Within r2SCAN+U, Fe3TeO8 (P2, #3) is found to have a magnetic moment of 0.33 μB/atom.
In2Sn2S5 (C2/m, #12) was studied in r2SCAN+rVV10, where its volume equals 23.9 Å³/atom.
ZrMn4B2 (Cmmm, #65) was studied in DFT (r2SCAN), where its largest spin moment within a sphere equals 2.95 μB.
Ni5Rh2 (C2/c, #15) was studied in DFT (r2SCAN), where its nearest neighbours (Ni–Ni) equals 2.48 Å and its nearest neighbours (Ni–Rh) equals 2.49 Å.
BaNiRhAs2 (I-4m2) was studied in DFT (r2SCAN), where its electrons per atom (filled shells, As 4s) equals 1.7, its band centre from the Fermi level (filled shells, As 4s) equals -11.73 eV, its electrons per atom (filled shells, As 4p) equals 4.0 and its band centre from the Fermi level (filled shells, As 4p) equals -3.90 eV.
Within DFT (r2SCAN), Zr4ZnC3 (P63/mmc) is found to have a field gradient Vzz (Zn) of -11.6 ×10²¹ V/m², a field gradient's asymmetry (Zn) of 0.00, a quadrupole coupling size (Zn) of 34.1 MHz and a highest NQR line (Zn) of 10.2 MHz.
Within r2SCAN+rVV10, FeP2 (010) [Pnnm] grown on Y2Si2O7 (110) [C2/m] is found to have a work of separation of 0.88 J/m², a shortest distance across of 1.66 Å and an interface dipole of 0.98 eV.
Within r2SCAN+rVV10, GaP (100) [F-43m] grown on CuSbS2 (001) [Pnma] is found to have a work of separation of 0.659 J/m², a shortest distance across of 2.31 Å and an interface dipole of 0.367 eV.
BaCm2Si2S8 (Cc, #9) was studied in DFT (r2SCAN), where its formation energy equals -1.67 eV/atom.
Within DFT (r2SCAN), NaNbO3 (Pna21) (at 300 K) is found to have a frequency below which heat is carried (50%) of 91 cm-1 and a frequency below which heat is carried (90%) of 340 cm-1.
Within r2SCAN+U, Co3B7O13I (R3c) (at 300 K) is found to have a lattice thermal conductivity (a) of 5.8 W/(m K), a lattice thermal conductivity (b) of 5.8 W/(m K) and a lattice thermal conductivity (c) of 8.0 W/(m K).
Within DFT (PBEsol), Na2Al4O7 (P-1, #2) is found to have a magnetic moment of 0.00 μB/atom.
Ag vacancy in AgCuGa2O4 (P-6m2) (in the growth that favours it most) was studied in r2SCAN with HSE06 band edges (remark: further charges may be stable), where its formation energy with Fermi level in mid gap equals 0.57 eV.
HfTiZr2N (Pmmm, #47) was studied in PBEsol+DMFT, where its largest lasting moment of a d shell in the paramagnet equals 0.122 μB, its largest instantaneous moment of a d shell equals 1.546 μB and its mass enhancement of the quasiparticles equals 1.047.
Within r2SCAN with HSE06 band edges, a phosphorus-for-sulfur substitution in CuPt2S4 (P2/m, #10) (Wyckoff position 4o (0.28, 0.27, 0.23)) is found to have a transition level above valence band (0/-1) of 0.03 eV and a transition level below conduction band (0/-1) of 0.87 eV.
Ca3Zn2Ga4 (C2/m, #12) was studied in DFT (r2SCAN), where its absorption of a small sphere in water (400 to 700 nm) equals 19 μm²/μm³ and its absorption of a small sphere in water (700 to 1350 nm) equals 5.2 μm²/μm³.
An aluminum-for-hafnium substitution in orthorhombic-I HfO2 was studied in hybrid DFT (HSE06), where its transition level above valence band (+3/+1) equals 0.62 eV, its transition level below conduction band (+3/+1) equals 5.35 eV, its transition level above valence band (+1/-1) equals 1.48 eV and its transition level below conduction band (+1/-1) equals 4.49 eV.
Within r2SCAN+U, Ba2V3O8(OH) (P21/m, #11) is found to have a bulk modulus of 82 GPa.
Within PBEsol+DMFT, a neutral manganese vacancy defect in AgMnSnSe4 (Imma, #74) (28-site supercell) is found to have a largest lasting moment of a d shell in the paramagnet of 3.259 μB and a largest instantaneous moment of a d shell of 3.486 μB.
two-layer pseudowollastonite (CaSiO3) was studied in DFT (r2SCAN), where its theoretical band gap equals 5.46 eV.
Within DFT (r2SCAN), Nd3NiGa10 (Pmmm, #47) is found to have a permittivity at 633 nm (ε1) of 4.6 and a permittivity at 633 nm (ε2) of 27.
Within r2SCAN with HSE06 band edges, Fe on Zn's site in Zn2TaN3 (Cmc21) is found to have a transition level below conduction band (+2/+1) of 3.40 eV, a transition level above valence band (+1/0) of 2.04 eV, a transition level below conduction band (+1/0) of 1.45 eV, a transition level above valence band (0/-1) of 3.04 eV and a transition level below conduction band (0/-1) of 0.45 eV.
Fm-3m NbN(100) on P42/mnm MgSb2O6(100) was studied in r2SCAN+rVV10 (remark: this method failed a lab check: work of separation), where its work of separation equals 2.85 J/m².
Within DFT (r2SCAN), Fe2Co2Pt3 (Cmmm) is found to have a site moments (Fe) of 3.24 μB and a site moments (Co) of 2.12 μB.
Within r2SCAN + SOC, p-type carriers in ZnPSeS2 (C2/m, #12) is found to have a highest power factor over relaxation time (300 K) of 14 ×10¹⁰ W/(m K² s), a highest power factor over relaxation time (600 K) of 27 ×10¹⁰ W/(m K² s) and a highest power factor over relaxation time (900 K) of 37 ×10¹⁰ W/(m K² s).
La2MnFeSi4 (Amm2, #38) was studied in DFT (r2SCAN), where its elastic constant (C11) equals 157 GPa, its elastic constant (C12) equals 48.4 GPa, its elastic constant (C13) equals 65.8 GPa, its elastic constant (C22) equals 168 GPa, its elastic constant (C23) equals 51.9 GPa and its elastic constant (C33) equals 146 GPa.
Within CHGNet 0.3.0 (machine-learned potential), AlVO4 (F-43m, #216) ((001)-plane biaxial strain: +2%, cell clamped out of plane) is found to have a lowest optical phonon at the zone centre (negative if imaginary) of -46.42 cm⁻¹.
Fe3Sn (Pm-3m) was studied in DFT (r2SCAN), where its states at the Fermi level equals 0.39 per eV per atom.
Within hybrid DFT (HSE06), a (001)-oriented surface of ZrTiN2 (I41/amd, #141) (6.6-Å-thick slab) is found to have a density of states within about 0.2 eV of the Fermi level of 0.350 states/eV per atom.
ZrNi2Cd3 (P6/mmm) was studied in HSE03, where its lowest optical phonon at the zone centre (negative if imaginary) equals -54.05 cm⁻¹.
MgNiGe3 (Cmmm) was studied in DFT (r2SCAN), where its mean Bader charge (Mg) equals 1.64 e, its mean Bader charge (Ni) equals -0.63 e and its mean Bader charge (Ge) equals -0.34 e.
Sc4S (R-3m, #166) was studied in DFT (r2SCAN), where its mean Bader charge (Sc) equals 0.41 e and its mean Bader charge (S) equals -1.66 e.